Calculated properties

| Formula | Symmetry | Case | experiment | Method | Remark | Result |
|---|---|---|---|---|---|---|
| FeRuSi2 | P4/mmm, #123 | - | - | r2SCAN meta-GGA | - | principal EFG component Vzz at the Fe site -2.59 ×10²¹ V/m²; EFG asymmetry parameter η at the Fe site 0.73; principal EFG component Vzz at the Ru site -2.67 ×10²¹ V/m²; EFG asymmetry parameter η at the Ru site 0.65; magnitude of CQ(Ru) 29.7 MHz; highest ν_NQR(Ru) 8.32 MHz |
| amorphous Mo44B40Ti10W6 | - | - | - | r2SCAN meta-GGA | a learned potential made the glass | harmonic vibrational heat capacity per unit mass at 100 K 0.148 kJ/(kg K); harmonic vibrational heat capacity per unit mass at 150 K 0.213 kJ/(kg K); harmonic vibrational heat capacity per unit mass at 200 K 0.260 kJ/(kg K); harmonic vibrational heat capacity per unit mass at 250 K 0.293 kJ/(kg K); harmonic vibrational heat capacity per unit mass at 300 K 0.317 kJ/(kg K); harmonic vibrational heat capacity per unit mass at 400 K 0.347 kJ/(kg K) |
| RaPbSi2O6 | Cmcm, #63 | - | - | r2SCAN shifted to the HSE06 gap | - | n∞ 1.77; electronic contribution to the dielectric constant 3.13; refractive index at 589 nm 1.80; Δn (long-wavelength limit) 0.027; optical anisotropy Δn (589 nm) 0.028; Abbe number 41 |
| Cu2HgGeSeS3 | Cm, #8 | (110) face, terminated by a half layer of Hg, with S beneath, from the bulk band edges | - | r2SCAN meta-GGA | - | surface ionization energy 5.06 eV |
| CsGd(CO3)2 | P-1, #2 | - | - | r2SCAN meta-GGA | - | stiffness matrix element C24 9.0 GPa; stiffness matrix element C25 2.1 GPa; stiffness matrix element C26 -1.5 GPa; stiffness matrix element C34 0.1 GPa; stiffness matrix element C35 -0.2 GPa; stiffness matrix element C36 -1.4 GPa |
| AgFe(CO3)2 | R-3, #148 | - | - | r2SCAN+U | - | valence-band separation Ev1 − Ev2 within the VBM spin channel 0.00 eV |
| SrBe2N2 | I4/mcm | at 300 K | - | r2SCAN meta-GGA | - | v_median of heat carriers along the axis of largest κ 5.0 km s⁻¹; median phonon scattering time for heat-carrying modes in the direction of best heat conduction 3.1 ps |
| Ti3MoGa4 | Pmn21, #31 | - | - | r2SCAN meta-GGA | - | Ti-3d N(EF) per eV per Ti atom 0.96; Mo-4d N(EF) per eV per Mo atom 0.64; Ga-4s N(EF) per eV per Ga atom 0.016; Ga-4p N(EF) per eV per Ga atom 0.16 |
| Na2ZnGeO4 | Pc, #7 | - | - | r2SCAN meta-GGA | - | largest component of the Pockels tensor 0.87 pm/V; maximum n³r 4.26 pm/V; maximum electro-optic figure of merit n³r/ε (ε along the field) 0.65 pm/V |
| In6Te5S | Cm | - | - | rVV10 | - | GH 11.36 GPa; modulus of elasticity (Hill average) 29.31 GPa; maximum phonon frequency at Γ (simulation cell) 238.4 cm-1; alloy formation enthalpy from the R-3m parent compounds InTe and InS 10.30 meV per atom; Poisson's ratio νH in the Hill approximation 0.291 |
| AcTiO2N | P21, #4 | - | - | r2SCAN meta-GGA | - | E_hull 0.0 meV per atom; crystal binding energy relative to isolated atoms 6.72 eV/atom; ρ_calc 8.26 g cm⁻³; formation energy with SOC -2.976 eV/atom |
| SrGdCrO4 | I4mm, #107 | - | - | r2SCAN+U | - | E_hull 15 meV per atom; ρ_calc 6.75 g cm⁻³ |
| silicon carbide | Cm, #8 | - | SiC (phase not stated): formation enthalpy -65.3 kJ/mol (298 K) | r2SCAN meta-GGA | doubtful: it includes the strain energy of another functional's geometry | formation energy 0.48 eV/atom |
| Sr3Ge2O7 | I4/mmm, #139 | at 300 kelvin | - | r2SCAN meta-GGA | - | lattice contribution to the thermal conductivity along a within one grain of size 100 nm 6.5 W/(m K); single-grain lattice thermal conductivity κl (b axis, 100 nm grain) 6.5 W/(m K); κL along c in a single 100 nm grain 2.9 W/(m K) |
| Mg2GeSiN4 | Pmn21, #31 | - | - | HSE06 hybrid DFT | - | computed Eg (direct) 3.97 eV |
| Ge5C3 | Cm, #8 | - | - | GFN1-xTB (tight binding) | - | Debye characteristic temperature from elastic data 353.3 K |
| Nb2Co3Zn | P63/mmc, #194 | - | - | r2SCAN meta-GGA | - | abs. cross section per particle volume (small sphere in water, 400–700 nm) 11 μm²/μm³; abs. cross section per particle volume (small sphere in water, 700–1350 nm) 3.6 μm²/μm³ |
| Ga2Te2Se | Cc | holes | - | HSE06+SOC | - | maximum S²σ/τ at 300 K for abs(S) ≥ 100 μV/K 3.4 ×10¹⁰ W/(m K² s) |
| Rb2Mg3GeP4 | C222, #21 | - | - | r2SCAN+rVV10 | - | E_hull 19 meV per atom; crystal binding energy relative to isolated atoms 3.19 eV/atom; ρ_calc 2.91 g cm⁻³ |
| MoCrMn4 | F-43m, #216 | - | - | r2SCAN meta-GGA | - | magnitude of CQ(Cr) 2.72 MHz; highest ν_NQR(Cr) 1.39 MHz; principal EFG component Vzz at the Mn site 1.53 ×10²¹ V/m²; EFG asymmetry parameter η at the Mn site 0.83; magnitude of CQ(Mn) 12.2 MHz; highest ν_NQR(Mn) 3.33 MHz |
| Cu2NiWS5 | P3, #143 | - | - | r2SCAN+rVV10 | - | volume per atom 17.1 A^3/atom |
| CsLiZrBr4Cl2 | C2, #5 | - | - | SG4 | doubtful | conduction-band effective mass 3.53 m_e |
| Zn3RuSe8 | R-3, #148 | - | - | r2SCAN meta-GGA | - | ρ_calc 6.41 g cm⁻³; formation energy with respect to competing phases 135 meV per atom; crystal binding energy relative to isolated atoms 3.00 eV/atom |
| Sr5NbN5 | Pbcm, #57 | - | - | r2SCAN shifted to the HSE06 gap | - | n∞ 2.34; electronic contribution to the dielectric constant 5.49; refractive index at 589 nm 2.53; Δn (long-wavelength limit) 0.041; optical anisotropy Δn (589 nm) 0.074; direct-transition absorption onset at α = 1 × 10⁴ cm⁻¹ 2.54 eV |
| ordered Si0.5Sn0.5 | P3m1, #156 | - | - | HSE06 hybrid DFT | - | ρ_calc 4.505 g cm⁻³; average nearest-neighbor distance 2.536 Å; lattice parameter a 4.242 Å; cell parameter along the c axis 13.89 Å; average Sn-site bond length (4 nearest neighbors) 2.631 Å |
| K4Eu2UGe4O16 | P-1, #2 | - | - | r2SCAN meta-GGA | - | E_hull 0.0 meV per atom; crystal binding energy relative to isolated atoms 5.17 eV/atom; ρ_calc 4.67 g cm⁻³; formation energy with SOC -2.433 eV/atom |
| TiBi2FeO6 | R-3, #148 | +3% biaxial strain parallel to (0001) | - | PET-OMat-S (machine-learned potential) | - | strain-induced change in total energy 16.48 meV per atom; average in-plane normal stress (+ tensile, − compressive) 6.453 GPa |
| YPt4Au | F-43m, #216 | - | - | r2SCAN meta-GGA | - | DOS at the Fermi level 0.47 per eV per atom |
| Pm-3m LaPb3 (111) on a P63mc CdBr2 (0001) [4H polytype] substrate | - | - | - | r2SCAN+rVV10 with HSE06 band edges | this method failed a lab check: a barrier's change between two metals on one substrate | Schottky barrier Φn 0.03 eV; Schottky barrier Φp 3.86 eV |
| NaHg2UCl6 | Fm-3m | - | - | HSE06 hybrid DFT | - | computed energy band gap 1.29 eV |
| Na2Bi4O7 | C2/c, #15 | (10-1) face | - | r2SCAN meta-GGA | - | surface energy σ 0.30 J/m² |
| antifluorite potassium telluride | - | Li interstitial (Li_i), optimal growth conditions for forming the defect | - | r2SCAN+rVV10 with HSE06 band edges | further charges may be stable | energy of formation for net charge +1 with the electron chemical potential at the VBM -1.34 eV; energy of formation for net charge -1 with the electron chemical potential at the VBM 4.99 eV |